Crystal, Symmetry, System, Method, Result
Be1 Br3 Tl1, C2/m, "(001) slab, d_slab = 16.3 Å", r2SCAN, surface electron affinity 2.83 eV
Sr2CaAl2Ge2, Immm, -, r2SCAN, interband ε2 (3 eV) 13; interband ε2 (5 eV) 5.3
Ge1 La3 Pd5, Imma, -, r2SCAN, states at the Fermi level 0.45 per eV per atom
B4 Rh8 Zn5, Cmmm, "(130) slab, Zn termination above Zn and Rh", r2SCAN, work function 4.70 eV